Formula  Symmetry  Method  Distance to the convex hull [meV/atom]  Cohesive energy [eV/atom]  Fermi-level density of states [per eV per atom]  Band value of the electronic specific heat coefficient [mJ/(mol K²)]  Mass density [g cm⁻³]  E_form (SOC) [eV/atom]
MgPd3Sb  P2/m, no. 10  r2SCAN meta-GGA  87  3.82  0.34  4.00  8.51  -0.504